{"compound": "FeCoB2", "space_group": "Pmc21, no. 26", "method": "GGA-PBEsol", "remark": "other calculations of this phase find no net moment", "total magnetic moment per formula unit [Bohr magnetons]": 1.04}
{"compound": "Li4Au2InSn", "space_group": "I-42d, no. 122", "method": "r²SCAN", "total magnetic moment per formula unit [Bohr magnetons]": 0.00}